Computed values

Crystal	Symmetry	Theory	Remark	Result
Ga1 Sb1 Te1 Zn1	R3m, #160	HSE06+D3	-	total magnetic moment 0.00 μB per formula unit
Bi(HCO₂)₃	R3m, #160	DFT-r2SCAN	-	net moment 0.00 μB/formula unit
WMoO6	P212121	DFT-HSE06	-	magnetic moment 0.00 μB per formula unit
Fe-Co-Pt-Ni compound FeCo₂Pt₅Ni₂	P2/m, #10	optB86b-vdW	another spin order may be lower	net moment 9.66 μB/formula unit